First-principles data

monoclinic Ba2CaTaO6 (C2/m)
functional: TPSS
electronic density of states near the Fermi level (within about 0.4 eV): 0.863 states/eV per atom

rhombohedral CaVO2 (R-3m)
functional: r2SCANh
largest atomic magnetic moment: 2.20 μB
saturation magnetization: 0.00 T
energy of the lowest non-ferromagnetic order relative to the ferromagnetic state: -138 meV per magnetic atom

rhombohedral NiAuTe2 (R-3m)
functional: r2SCAN+rVV10
electronic density of states N(EF) with SO coupling: 0.23 per eV per atom

trigonal Na2SnGeP2 (P3m1)
functional: r2SCAN+rVV10
electron mass m* in the basal (ab) plane: 0.25 m_e
electron mass parallel to the c-axis: 0.58 m_e

tetragonal CuGa3 (P4/mmm)
functional: DFT (r2SCAN)
volume-specific absorption cross-section σ_abs/V of a small sphere in H₂O (400–700 nm): 3.7 μm²/μm³
volume-specific absorption cross-section σ_abs/V of a small sphere in H₂O (700–1350 nm): 1.1 μm²/μm³

marcasite FeS2 (Pnnm)
functional: DFT (r2SCAN)
iron 3d occupation number per atom: 6.9
Fe 3d-band center vs. VBM (occupied states): -1.48 eV
sulfur 3p occupation number per atom: 4.3
S 3p-band center vs. VBM (occupied states): -4.76 eV

cubic Sr2FeTaO6 (Fm-3m)
functional: r2SCAN+U
mass density: 6.69 g/cm³

ZnNi4O5 (Immm), (105) surface, ending in ZnNi4O5 over ZnNi4O5, from the bulk band edges
functional: hybrid DFT (HSE06)
surface IP: 5.61 eV

ilmenite zinc tin trioxide
functional: DFT (r2SCAN)
atomic volume: 11.4 A^3/atom

tetragonal MgNi2Si2 (I4/mmm)
functional: DFT-PBEsol
ρλ figure of merit for basal-plane transport: 9.720 10⁻¹⁶ Ω m²
c-axis resistivity scaling figure of merit (ρ0λ): 10.65 10⁻¹⁶ Ω m²
Poisson's ratio from the Hill-averaged bulk and shear moduli: 0.398
longitudinal sound velocity vl (polycrystalline): 5.971 km s⁻¹
shear sound speed (polycrystalline): 2.459 km s⁻¹
θD from the mean sound velocity: 345.6 K

Sc2RhGe2 (P4/mbm)
functional: DFT (r2SCAN)
shear elastic modulus: 58.9 GPa
elastic modulus: 153 GPa
ν: 0.30
mass density: 6.46 g/cm³
bulk modulus (K): 127 GPa

rhombohedral NiRhF6 (R-3)
functional: r2SCAN+U
hole effective density of states (Nv) at 300 K: 1.9e+21 cm^-3
energy offset ΔE to the next same-spin valence band: 0.00 eV
magnitude of the VBM offset between spin channels: 0.16 eV

tetragonal Ta4WMn (P4/mmm)
functional: DFT (r2SCAN)
atomic volume: 16.4 A^3/atom

monoclinic CeAgO(AsO4) (C2/c)
functional: r2SCAN with spin–orbit coupling
valence-band spin splitting Δv: 0.00 meV
k-linear spin-splitting coefficient of the valence band: 0.00 eV Å
conduction-band spin splitting Δc: 0.00 meV
coefficient α of the linear-in-k spin splitting in the conduction band: 0.00 eV Å

low cristobalite (silicon(IV) oxide), (001)-oriented surface, 8.8 Å film
functional: DFT (LDA)
surface IP: 8.31 eV
observed: SiO2 (amorphous): surface ionisation energy = 9.4 eV

monoclinic KOsOCl4 (C2/m), +1.6% uniaxial strain along [010]
functional: rev-vdW-DF2
electronic density of states near the Fermi level (within about 0.2 eV): 0.654 states/eV per atom
spin polarisation in the vicinity of the Fermi level: -49.32 %
largest local magnetic moment (spin contribution): 0.560 μB
strain-induced change in total energy: 3.682 meV atom⁻¹
axial stress under uniaxial loading (tensile positive): 3.400 GPa

Si70N13O9H8 glass (mass density 2.172 g cm⁻³)
functional: r2SCAN with HSE06's shift
remark: a learned potential made the glass; this method failed a lab check: refractive index
refractive index at a wavelength of 633 nm: 3.391

cubic AgAl5S8(311) slab (F-43m)
functional: DFT (r2SCAN)
surface energy σ: 0.51 J/m²

tetragonal SrCaRh2Ge2 (P4mm), Pb_Ge (site 2 of 2), 12.5% Pb
functional: r2SCAN+rVV10
electronic density of states near the Fermi level (within about 0.4 eV): 0.572 states/eV per atom

tetragonal CuCd2GaTe4 (I-42m), conduction-band electrons
functional: r2SCAN with spin–orbit coupling
remark: The undoped crystal's own electrons and holes change the coefficient by 10 μV/K or more up to 10¹⁸ per cm³ at 900 K, and the second set's often at heavier doping and lower temperature too. Those values hang on the gap, and on giving electrons and holes the same relaxation time. r2SCAN usually makes a gap too narrow. HSE06 gives these bands a gap of 1.09 eV
Seebeck coefficient at 900 K and a carrier concentration of 1e+18 cm⁻³: -357 μV K⁻¹
Seebeck coefficient at 900 K and a carrier concentration of 1e+19 cm⁻³: -252 μV K⁻¹
Seebeck coefficient at 900 K and a carrier concentration of 1e+20 cm⁻³: -152 μV K⁻¹

SrY4Zn5 (P4/mmm)
functional: DFT (r2SCAN)
volume-specific absorption cross-section σ_abs/V of a small sphere in H₂O (400–700 nm): 18 μm²/μm³
volume-specific absorption cross-section σ_abs/V of a small sphere in H₂O (700–1350 nm): 7.3 μm²/μm³

alpha-PbO2-type SnO2 (Pbcn), (110) surface, 7.3 Å film
functional: DFT (LDA)
remark: doubtful: it includes the strain energy of another functional's geometry
surface energy σ: 1.50 J/m²

hexagonal Rb3OsCl8 (P63mc), 189Os nuclear gamma resonance (NGR) spectrum
functional: r2SCAN+rVV10
isomer shift δ at the Os site referred to the iridium-189 source: 0.27 mm/s

CoGa2VTe6 (P2/m)
functional: r2SCAN+rVV10
energy relative to the most stable decomposition products: 24 meV atom⁻¹
cohesive energy: 3.47 eV per atom
total DOS at the Fermi energy: 0.23 per eV per atom

D019 Ni3Sn
functional: DFT (r2SCAN)
formation energy from the elements: -0.14 eV per atom
observed: formation enthalpy = -99.6 kJ/mol (LT, 298 K, nominal composition Ni0.74Sn0.26, tin solution calorimetry)

KAlVBr6 (P-31c)
functional: hybrid DFT (HSE06)
largest absolute integrated magnetization in any V atomic sphere: 2.57 μB

LuMgFeO4 (R3m), gap: HSE06, wavelength: 193, thickness: 500
functional: an independent-particle absorption spectrum (r2SCAN+U, shifted to HSE06's gap)
theoretical absorption onset relative to the band gap: 0.00 eV
RI at 193 nm: 2.05
birefringence at a wavelength of 193 nm: 0.507

tetragonal GaOF (P41212)
functional: r2SCAN with spin–orbit coupling
valence-band spin splitting Δv: 0.00 meV
conduction-band spin splitting Δc: 0.00 meV

orthorhombic gadolinium copper oxide (Cmce), 155Gd nuclear gamma resonance (NGR) spectrum
functional: DFT (r2SCAN)
Gd IS (vs. SmPd3 source): 0.51 mm/s
e²qQ for Gd: -2.87 mm/s
electric field gradient Vzz at Gd: -6.53 ×10²¹ V/m²
asymmetry parameter of the electric field gradient at Gd: 0.84

tetragonal Ta2Mo3 (P4/mmm)
functional: DFT (r2SCAN)
tantalum 5d occupation number per atom: 3.9
band center ε_5d − EF of occupied Ta states: -2.16 eV
molybdenum 4d occupation number per atom: 5.3
band center ε_4d − EF of occupied Mo states: -2.25 eV

monoclinic K2AgAs3Se6 (P21/c), Ge_As, site 4e at 0.39 0.17 0.51, in the growth that favours it most
functional: r2SCAN+rVV10 with HSE06 band edges
formation energy ΔEf with the Fermi level at the center of the bandgap: 0.57 eV

Rb2HCl (R-3m)
functional: r2SCAN+rVV10
energy above hull (E_hull): 12 meV atom⁻¹
cohesive energy: 2.60 eV per atom
mass density: 2.79 g/cm³